Simulation summary

| formula | symmetry | theory | result |
|---|---|---|---|
| hexagonal WO3 | P6/mmm | MACE-MPA-0 (machine-learned potential) | volume of the conventional unit cell 188.4 Å³; number of atoms in the cell 12 |
| K2NiF4-type Ca2GeO4 | I4/mmm | r²SCAN | cell volume V (Z = 2) 164.0 Å³ |
| perovskite barium tin oxide | - | GGA-PBE | cell volume V (5 atoms) 73.49 Å³ |
| Cu4Al5 | P-1 | BEEF-vdW | unit cell volume (9 atoms) 127.4 Å³; volume per atom 14.15 Å³ |
| LaLuNb2O8 | I-4 | SevenNet-l3i5+D3(BJ) (machine-learned potential) | volume of the unit cell 312.4 Å³; number of formula units Z 2 |
| Cd3ZnTe3S | R3m | r²SCAN | unit cell volume (hexagonal axes) 735.0 Å³; number of atoms in the cell 24 |
| NaCaCoH6 | F-43m | SevenNet-0 (machine-learned potential) | cell volume V (Z = 4) 387.1 Å³ |
| Cs4PF | Pmn21 | GGA-PBEsol | cell volume 527.1 Å³; number of atoms in the cell 12 |
| ErCr4Al8 | I4/mmm | r²SCAN | unit cell volume 418.3 Å³; number of formula units Z 2; volume per atom 16.09 Å³ |
| TaWCN | Pmm2 | r²SCAN | unit cell volume 85.23 Å³; number of atoms in the cell 8 |
| Cu2Ag6Zn3Si2 | P4/mmm | r²SCAN | cell volume V (Z = 1) 198.9 Å³ |
| trinickel silicide | Pm-3m | r²SCAN | unit-cell volume (Z = 1) 41.60 Å³ |
| SrCa2LaNi | P4/mmm | MS1 | conventional cell volume 184.6 Å³; number of atoms in the cell 5 |
| Ga2AlTe3 | C2/m | r2SCAN+rVV10 | unit cell volume (24 atoms) 740.6 Å³ |
| SrGeS2O8 | R-3m | r²SCAN | conventional cell volume (hexagonal axes) 442.9 Å³; number of formula units Z 3 |
| BaAg | Pnma | r²SCAN | conventional cell volume 289.3 Å³; number of atoms in the cell 8 |